First-principles data

Formula; Space group; Method; Result
Si in Ge(001) at +3% strain under I at Δμ = −0.05 eV; -; VASP (PBE); "surface free energy 0.349 J m-2; surface-clearing potential -0.610 eV; distance in chemical potential to a phase boundary 0.44 eV; energy change on segregation -0.101 eV"
P in Ge(001) at −3% strain under Se at Δμ = −0.1 eV; -; our DFT code (LDA); "surface free energy 0.489 J m-2; surface-clearing potential -0.642 eV; avg. surface stress 1.17 N/m; distance in chemical potential to a phase boundary 0.54 eV; energy change on segregation 0.0866 eV"
SrLa3Ga4Al2; Amm2; r²SCAN, for its lowest face; "surface energy 0.43 J m-2; Φ 2.31 eV"